Simulation summary

We ran HSE06 on Cu2Ni5Ti (space group No. 139) (biaxial ε_∥ = -0.8%, (001) plane) and found that its density of states N(E) averaged over approximately E_F ± 0.2 eV is 0.256 states/eV per atom, its strain energy is 0.798 meV per atom and its avg. in-plane stress (+ = tension) is -1.374 GPa. We ran r2SCAN+SOC on MgPd3Y2 (space group No. 123) (remark: doubtful: the k-mesh, or the interpolation on it, may be too coarse) and found that its density of states N(E) averaged over approximately E_F ± 0.2 eV is 0.445 states/eV per atom. We ran vdW-DF3-opt1 on AlCaF6 (space group No. 225) (+1.5% [111] uniaxial strain) and found that its density of states N(E) averaged over approximately E_F ± 0.2 eV is 1.356 states/eV per atom, its strain energy is 0.214 meV per atom and its uniaxial normal stress (compression negative) is 0.281 GPa. We ran PBEsol on Al3MoTi2 (space group No. 65) and found that its density of states N(E) averaged over approximately E_F ± 0.2 eV is 0.669 states/eV per atom. We ran PBEsol on Hf3Te (space group Pm-3m) and found that its density of states N(E) averaged over approximately E_F ± 0.2 eV is 0.981 states/eV per atom, its mean magnitude of the group velocity on the Fermi surface is 3.799 10⁵ m/s, its Drude plasma energy ħω_p averaged over directions is 4.788 eV and its orientation-averaged ρλ product is 10.46 10⁻¹⁶ Ω m². When Bi3Cd4Cs (space group No. 123) (+2.4% [110] uniaxial strain) is calculated with r2SCAN-L, the density of states N(E) averaged over approximately E_F ± 0.2 eV is 0.128 states/eV per atom. We ran SCAN+rVV10 on AgAl2RuTi2 (space group No. 187) and found that its density of states N(E) averaged over approximately E_F ± 0.2 eV is 0.565 states/eV per atom. When a CuRhSe4(100) slab (space group No. 10) (film 9.6 angstroms in thickness) is calculated with r2SCAN, the density of states N(E) averaged over approximately E_F ± 0.2 eV is 0.606 states/eV per atom. We ran LDA on GaRhV6 (space group No. 200) and found that its density of states N(E) averaged over approximately E_F ± 0.2 eV is 1.093 states/eV per atom. We ran vdW-DF-cx on AlRhW2 (space group No. 139) (in the W2RhCo lattice) and found that its density of states N(E) averaged over approximately E_F ± 0.2 eV is 0.691 states/eV per atom and its mean magnitude of the group velocity on the Fermi surface is 4.207 10⁵ m/s. We ran HSE12s+SOC on C4Hf2TaV (space group No. 65) (remark: doubtful: the cells may be in different spin or electronic states, so their differences needn't come from the stated change) and found that its density of states N(E) averaged over approximately E_F ± 0.2 eV is 0.255 states/eV per atom. We ran optB86b-vdW on La2Nb3Rh4Ta (space group No. 21) and found that its density of states N(E) averaged over approximately E_F ± 0.2 eV is 0.646 states/eV per atom. When Sr2Ni2Ru2Si3Ge (space group C2) (+1.5% biaxial strain in the (001) plane) is calculated with r2SCAN+rVV10, the density of states N(E) averaged over approximately E_F ± 0.2 eV is 0.361 states/eV per atom, the strain energy is 4.645 meV per atom and the avg. in-plane stress (+ = tension) is 2.732 GPa. When AlBaCuPd (space group No. 160) is calculated with rMS-RPBEl, the density of states N(E) averaged over approximately E_F ± 0.2 eV is 0.556 states/eV per atom and the mean magnitude of the group velocity on the Fermi surface is 5.363 10⁵ m/s. When Nb3Ru (space group No. 225) (15 GPa) is calculated with OFR2, the density of states N(E) averaged over approximately E_F ± 0.2 eV is 0.516 states/eV per atom and the mean magnitude of the group velocity on the Fermi surface is 5.800 10⁵ m/s. We ran AM05 on rock salt InP and found that its density of states N(E) averaged over approximately E_F ± 0.2 eV is 0.551 states/eV per atom and its mean magnitude of the group velocity on the Fermi surface is 7.331 10⁵ m/s.